Q: What does r2SCAN meta-GGA give for AlSc4C2Sb (P-6m2, No. 187)?
A: The unscreened plasma energy of the conduction electrons is 4.40 eV, the lowest of the three principal unscreened plasma energies is 0.45 eV, the lowest bulk plasmon energy is 13.97 eV, the plasmonic FOM (−Re ε/Im ε) at 633 nm is 0.17, the solar absorptance αs (opaque) is 46 % and the T_vis of a 10 nm film is 39 %.

Q: What does r2SCAN meta-GGA give for Al9Ca2Ba (R-3m, No. 166)?
A: The σ_abs/V for a small spherical nanoparticle in water at λ = 400–700 nm is 13 μm²/μm³ and the σ_abs/V for a small spherical nanoparticle in water at λ = 700–1350 nm is 3.5 μm²/μm³.

Q: What does r2SCAN meta-GGA give for PtPd5Fe4 (P4/mmm, No. 123)?
A: The unscreened plasma energy of the conduction electrons is 6.27 eV, the lowest of the three principal unscreened plasma energies is 5.00 eV, the plasmonic FOM (−Re ε/Im ε) at 633 nm is 0.47, the solar absorptance αs (opaque) is 32 %, the T_vis of a 10 nm film is 21 % and the spectral width of the hyperbolic regime is 0.00 eV.

Task: estimate the HSE06 on a learned potential's paths result for Ba migration by the vacancy mechanism in BaGeO3 (P212121) (charge: 2, path: the easiest).
Answer: migration barrier Em 0.99 eV

Q: What does r2SCAN meta-GGA give for ordered Ba0.75Sr0.25Pd2 (R3m, No. 160)?
A: The absorptive part of the interband relative permittivity at 0.5 eV is 15, the absorptive part of the interband relative permittivity at 0.75 eV is 19, the absorptive part of the interband relative permittivity at 1 eV is 17, the absorptive part of the interband relative permittivity at 1.25 eV is 18, the absorptive part of the interband relative permittivity at 1.5 eV is 23 and the absorptive part of the interband relative permittivity at 2 eV is 23.

Q: What does r2SCAN with HSE06 band edges give for the S self-interstitial (S_i) in BeCdS2 (Pna21, No. 33) (at the chemical potential limit most favorable to the defect)?
A: The formation energy with the Fermi level at midgap is 2.11 eV.

Q: What does r2SCAN+rVV10 give for NpSn2Cl8 (C2/m)?
A: The Vzz(Sn) is -9.08 ×10²¹ V/m² and the electric field gradient asymmetry η at the tin nucleus is 0.88.

Q: What does r2SCAN with spin–orbit coupling give for sodium arsenide (P63/mmc, No. 194) (remark: The undoped crystal's own electrons and holes change the coefficient by 10 μV/K or more up to 10¹⁸ per cm³ at 600 K and up to 10¹⁹ at 900 K, and the second set's often at heavier doping and lower temperature too. Those values, of which some even have their sign reversed, hang on the gap, and on giving electrons and holes the same relaxation time. r2SCAN usually makes a gap too narrow. HSE06 gives these bands a gap of 0.66 eV)?
A: The relaxation-time-normalized electrical conductivity of the undoped crystal at 600 K is 0.016 ×10¹⁸ per Ω m s and the relaxation-time-normalized electrical conductivity of the undoped crystal at 900 K is 0.21 ×10¹⁸ per Ω m s.